{"compound": "CdBeTe2", "space_group": "I-42d", "system": "(110) surface, outermost layer Te, subsurface CdBe, from the bulk band edges", "method": "r2SCAN+rVV10", "surface electron affinity χ [eV]": 3.17}
{"compound": "L-SbOF", "system": "N_O center", "method": "HSE06", "(1+/3+) CTL above the VBM [eV]": 0.22, "(1+/3+) CTL below the CBM [eV]": 3.97, "(0/1+) CTL above the VBM [eV]": 0.72, "(0/1+) CTL below the CBM [eV]": 3.46, "(1−/0) CTL above the VBM [eV]": 0.77, "(1−/0) CTL below the CBM [eV]": 3.42}
{"compound": "Ba2MnB2O6", "space_group": "C2/m", "system": "antiferromagnetic order between adjacent (001) planes", "method": "vdW-DF-cx", "remark": "doubtful: it includes the strain energy of another functional's geometry", "energy relative to the FM-initialized state [meV per Mn atom]": -3.41}
{"compound": "FrTa(AsO4)2", "space_group": "C2/m", "method": "r2SCAN", "number of 5d electrons per tantalum atom in filled states": 2.3, "occupied Ta 5d band center relative to the valence band maximum [eV]": -4.16, "number of 4s electrons per arsenic atom in filled states": 0.5, "occupied As 4s band center relative to the valence band maximum [eV]": -8.49, "number of 4p electrons per arsenic atom in filled states": 1.2, "occupied As 4p band center relative to the valence band maximum [eV]": -4.53}
{"compound": "Ba2SrCaS4", "space_group": "Cmmm", "method": "LDA", "remark": "doubtful: it includes the strain energy of another functional's geometry", "configurational energy (P2/m ordering taken as zero) [meV per atom]": 46.08}
{"compound": "SrLaPt10", "space_group": "Pmmm", "method": "r2SCAN", "size of the La NMR quadrupolar coupling CQ [MHz]": 70.0, "highest-frequency La NQR line [MHz]": 15.0}
{"compound": "Ba3Mg2Al7", "space_group": "C2/m", "system": "H_i[0] center, 36-atom host supercell, chemical potentials taken from the elemental phases", "method": "r2SCAN+rVV10", "defect formation enthalpy ΔHf [eV]": 0.03}
{"compound": "Ba(O2)5", "space_group": "P4/mmm", "method": "r2SCAN+rVV10", "NN O–O separation [Å]": 1.21, "Ba–O nearest-neighbor distance [Å]": 2.67}
{"compound": "ordered AlAs0.5Sb0.5", "space_group": "P3m1", "system": "-0.5% (0001) biaxial strain", "method": "MACE-MPA-0 (machine-learned potential)", "V/N [A^3/atom]": 26.2}
{"compound": "Cs2RbIrH6", "space_group": "Fm-3m", "method": "r2SCAN+D3(BJ)-ATM", "E_f [eV atom⁻¹]": -0.47}
{"compound": "Sr2Fe(PO4)3", "space_group": "C2/c", "method": "r2SCAN+U shifted to the HSE06 gap", "n∞": 2.04, "high-frequency relative permittivity": 4.16, "589 nm refractive index": 2.97, "long-wavelength birefringence": 0.476, "birefringence at a wavelength of 589 nm": 1.877, "E_onset (direct absorption, α = 1/μm) [eV]": 2.00}
{"compound": "W2Ru5AlB2", "space_group": "P4/mbm", "method": "r2SCAN", "absorptive part ε2 of the interband dielectric function averaged from 800 to 2500 nm": 24}
{"compound": "AgSO3F", "space_group": "P2_1", "system": "self-trapped electron polaron", "method": "r2SCAN", "self-trapping energy EST [eV]": 0.28, "energy level below the conduction band minimum [eV]": 1.79, "lattice deformation energy [eV]": 1.51}
{"compound": "UBr2Cl2", "space_group": "C2/m", "method": "r2SCAN+rVV10", "absolute local spin moment on U including SOC [μB]": 1.81}
{"compound": "TiRhPtAu", "space_group": "I-4m2", "method": "vdW-DF3-opt1", "average DOS within approximately ±0.2 eV of the Fermi level [states/eV per atom]": 0.526, "mean carrier speed at the Fermi energy [10⁵ m/s]": 4.192}
{"compound": "CuGeSbO5", "space_group": "C2/c", "method": "r2SCAN", "mean Bader atomic volume of copper [Å3]": 13.4, "mean Bader atomic volume of germanium [Å3]": 7.6, "mean Bader atomic volume of antimony [Å3]": 9.0, "mean Bader atomic volume of oxygen [Å3]": 13.0}
{"compound": "Ba2Sr6MnTi7O24", "space_group": "Cmm2", "method": "r2SCAN+U", "bulk-to-shear modulus ratio": 1.44, "longitudinal elastic wave velocity (vl) [km s⁻¹]": 7.61, "transverse speed of sound [km s⁻¹]": 4.57, "average sound velocity [km s⁻¹]": 5.05, "θD [K]": 656, "lower limit of lattice thermal conductivity [W/mK]": 1.8}
{"compound": "Tm5Mg2S8", "space_group": "Immm", "method": "r2SCAN", "density [g cm⁻³]": 6.19, "formation energy ΔEcp relative to the most competing phases [meV per atom]": 39, "N(EF) [per eV per atom]": 0.23}
{"compound": "Ca3Ni4Si4", "space_group": "Immm", "method": "r2SCAN", "width of the hyperbolic region [eV]": 0.00, "absorptive part ε2 of the interband dielectric function averaged from 800 to 2500 nm": 34}
{"compound": "Ba3Ti2O7", "space_group": "I4/mmm", "method": "r2SCAN", "V/N [A^3/atom]": 14.3}
{"compound": "BaPdCuSi", "space_group": "R3m", "system": "(11-20) surface, 4.2 Å thick layer", "method": "PET-OMat-S (machine-learned potential)", "surface energy σ [J/m2]": 0.73}
{"compound": "Ta4ZnGaC2", "space_group": "P-6m2", "system": "(11-20) surface, 6.2 Å thick layer", "method": "r2SCAN+SOC", "workfunction [eV]": 3.75}
{"compound": "Tl2SnAs2O6", "space_group": "P-3m1", "method": "HSE06", "computed smallest valence-to-conduction band separation at the same k-point [eV]": 3.44, "bandgap calculated with spin–orbit coupling (SOC) [eV]": 3.27, "computed min. direct gap (incl. SOC) [eV]": 3.30}
{"compound": "AgFeS2", "space_group": "Pna2_1", "method": "r2SCAN", "magnetization M [μ_B/atom]": 0.00}